Calculated properties

We ran EAM (force field) on FePtNi6 in Fm-3m and found that its conventional cell volume is 354.2 Å³ and its number of formula units Z is 4.

We ran rev-vdW-DF2 on NbVBr6 in P-31m and found that its cell volume V is 223.5 Å³ and its number of formula units Z is 1.

When Al3B5N8 in Amm2 is calculated with PBEsol+D3(BJ), the volume of the conventional unit cell is 326.9 Å³ and the number of atoms in the cell is 32.

We ran r2SCAN on Na3CuO2 in P4_2/mnm and found that its unit cell volume (Z = 4) is 400.3 Å³.

We ran PBEsol on CaSn2O5 in C2/c and found that its unit-cell volume is 447.6 Å³, its number of atoms in the cell is 32 and its volume per atom is 13.99 Å³.

When Sr3Zn4 in Cmcm is calculated with r2SCAN, the unit cell volume (Z = 4) is 764.4 Å³.

When Nb2W2O11 in R-3m is calculated with r2SCAN+rVV10, the cell volume (hexagonal axes, 45 atoms) is 690.3 Å³.

When Ni3Au in Fm-3m is calculated with PET-OMat-S (machine-learned potential), the unit-cell volume is 202.1 Å³ and the number of formula units Z is 4.